First-principles data

crystal & space group & system & functional & remark & result \\
\hline
Zr$_{4}$GaGeC$_{2}$ & #187 & - & PET-OMAD-S (machine-learned potential) & - & elastic stiffness constant C$_{44}$ 92.54 GPa; Hill-averaged Poisson ratio 0.234; polycrystalline longitudinal sound velocity 5.997 km/s; polycrystalline shear wave velocity 3.534 km/s; Debye characteristic temperature from elastic data 459.4 K \\
BaMnO2 & P3121 & - & r2SCAN+U & - & E$_{f}$ -2.46 eV/atom \\
PdGeS$_{3}$ & #12 & vacant Pd site (VPd) & r2SCAN+rVV10 with HSE06 band edges & - & double acceptor level (1-/2-) above E$_{v}$ 1.44 eV; double acceptor level (1-/2-) below E$_{c}$ 0.78 eV \\
P21/c ZrO2(110) on P212121 BaSiO3(001) & - & - & r2SCAN+rVV10 with HSE06 band edges & - & band offset VBM(ZrO$_{2}$) − VBM(BaSiO$_{3}$) 1.18 eV; band offset CBM(ZrO$_{2}$) − CBM(BaSiO$_{3}$) -0.0824 eV \\
Cu$_{2}$HgSiS$_{4}$ & #31 & - & DFT (r2SCAN) & - & barrier height for polarisation switching, upper bound 238 meV/atom; potential-well depth of the polar phase (upper limit) 238 meV/atom; upper bound on the theoretical polarization switching field 42.7 MV/cm; energy difference ΔE (non-polar reference minus polar structure) 238 meV/atom \\
rock-salt lead telluride & #225 & holes & HSE06 + spin-orbit coupling & - & maximum PF/τ at 300 K 65 ×10¹⁰ W/(m K² s); maximum PF/τ at 600 K 140 ×10¹⁰ W/(m K² s); maximum PF/τ at 900 K 230 ×10¹⁰ W/(m K² s) \\
CaMg$_{4}$Pd$_{15}$ & #123 & - & DFT (r2SCAN) & - & reflectivity at 450 nm 57 %; reflectivity at 550 nm 57 %; reflectivity at 633 nm 55 %; reflectivity at 650 nm 56 % \\
Ba2YCu5S6 & C2/m & electrons & r2SCAN + spin-orbit coupling & The undoped crystal's own electrons and holes change the coefficient by 10 μV/K or more up to 10¹⁸ per cm³ at 900 K, and the second set's often at heavier doping and lower temperature too. Those values hang on the gap, and on giving electrons and holes the same relaxation time. r2SCAN usually makes a gap too narrow. HSE06 gives these bands a gap of 1.83 eV & thermopower at 300 K for a doping level of 1e+18 cm⁻³ -519 uV/K; thermopower at 300 K for a doping level of 1e+19 cm⁻³ -321 uV/K; thermopower at 300 K for a doping level of 1e+20 cm⁻³ -127 uV/K; thermopower at 300 K for a doping level of 1e+21 cm⁻³ -36 uV/K \\
CaAl$_{2}$Ge$_{2}$O$_{8}$ & #147 & conduction electrons & r2SCAN + spin-orbit coupling & - & maximum PF/τ at 300 K 2.8 ×10¹⁰ W/(m K² s); maximum PF/τ at 600 K 7.7 ×10¹⁰ W/(m K² s); maximum PF/τ at 900 K 14 ×10¹⁰ W/(m K² s) \\
Cs$_{3}$PmAc$_{2}$Se$_{6}$ & #12 & - & r2SCAN+rVV10 & - & average volume per atom 36.7 Å³/atom \\
amorphous Si53Mg31Sr16 oxide & - & - & r2SCAN+rVV10 & a learned potential made the glass & constant-volume specific heat (harmonic approximation, 100 K) 0.263 kJ/(kg K); constant-volume specific heat (harmonic approximation, 150 K) 0.405 kJ/(kg K); constant-volume specific heat (harmonic approximation, 200 K) 0.519 kJ/(kg K); constant-volume specific heat (harmonic approximation, 250 K) 0.611 kJ/(kg K); constant-volume specific heat (harmonic approximation, 300 K) 0.684 kJ/(kg K); constant-volume specific heat (harmonic approximation, 400 K) 0.789 kJ/(kg K) \\
CsIn$_{2}$Cl$_{3}$ & #26 & - & r2SCAN+rVV10 & - & electron DOS effective mass 0.91 m_0; effective DOS N$_{c}$ (T = 300 K) 2.2e+19 cm^-3; energy separation to the next conduction band 0.63 eV; hole mass 2.3 m_0; effective hole mass for density of states calculations 3.2 m_0; valence band effective density of states N$_{v}$ at 300 K 1.4e+20 cm^-3 \\
NaBa$_{4}$B$_{3}$N$_{6}$ & #229 & - & hybrid DFT (HSE06) & - & calculated lowest direct bandgap 3.73 eV \\
CaV$_{3}$O$_{7}$ & #62 & - & r2SCAN+U & - & paramagnetic Curie temperature θ$_{p}$ 16 K \\
monoclinic tridymite (silica) & #9 & - & DFT (r2SCAN) & - & hole band mass in a direction inclined at 9° to [100] 3.8 m_0; hole effective mass at 9° from the c* axis 8.7 m_0; b-axis hole effective mass 9.4 m_0 \\
ordered W$_{0.75}$Mo$_{0.25}$S$_{2}$ & #187 & vacant W site (VW), Wyck. 1a, frac. coords. 0 0 0 & r2SCAN+rVV10 with HSE06 band edges & - & E$_{ZPL}$ (electron capture, initial charge 0) 0.95 eV; Franck–Condon shift for electron capture at charge 0 0.06 eV; PL band maximum ħω_max for radiative capture of a CBM electron in charge state 0 0.89 eV; free-to-bound emission linewidth at 300 K (electron capture in charge state 0) 0.13 eV \\
C11H11ClN2O3 & P-1 & - & r2SCAN+rVV10 & - & C 2p orbital occupancy per atom 2.6; mean energy of the filled carbon 2p states measured from the valence band edge -5.33 eV; H 1s orbital occupancy per atom 0.7; mean energy of the filled hydrogen 1s states measured from the valence band edge -5.52 eV; O 2p orbital occupancy per atom 4.1; mean energy of the filled oxygen 2p states measured from the valence band edge -5.02 eV \\
Zr2CoSi2 & C2/m & neutral Co vacancy, Co-rich & DFT (r2SCAN) & - & formation enthalpy 1.70 eV \\
Rb$_{2}$CoAgH$_{6}$ & #164 & - & DFT (r2SCAN) & - & average Bader charge of Rb 0.81 e; average Bader charge of Co 0.43 e; average Bader charge of Ag 0.20 e; average Bader charge of H -0.38 e \\
CaLaMn$_{4}$As$_{4}$ & #123 & - & PBEsol+SOC & - & DOS within ~0.2 eV of E$_{F}$ 0.948 states/eV per atom; largest on-site spin moment 3.183 μB; maximum absolute local orbital moment 0.026 μB \\
tetragonal Ba$_{2}$ZnN$_{2}$ (001)/cubic SrTe (100) heterojunction & - & - & r2SCAN+rVV10 with HSE06 band edges & - & band offset VBM(Ba$_{2}$ZnN$_{2}$) − VBM(SrTe) 1.66 eV; band offset CBM(Ba$_{2}$ZnN$_{2}$) − CBM(SrTe) 0.646 eV \\
La$_{2}$Ir$_{4}$InGe$_{3}$ & #115 & - & DFT (r2SCAN) & - & ρλ figure of merit along the worst transport axis 22.8 ×10⁻¹⁶ Ω m² \\
CdZn$_{2}$BiSb & #164 & 2/2 SL & r2SCAN-L & doubtful: it includes the strain energy of another functional's geometry & E$_{f}$ 0.04 eV/atom \\
ordered Sr$_{0.25}$Ca$_{0.75}$Te & #65 & vacant Te site (VTe), most favourable growth environment for this defect, position 4i, (x, y, z) = (0, 0.25, 0) & r2SCAN+rVV10 with HSE06 band edges & further charges may be stable & defect formation energy of the +2 charge state for E$_{F}$ at the valence band edge -2.23 eV; defect formation energy of the +1 charge state for E$_{F}$ at the valence band edge -1.17 eV; defect formation energy of the 0 charge state for E$_{F}$ at the valence band edge 0.78 eV \\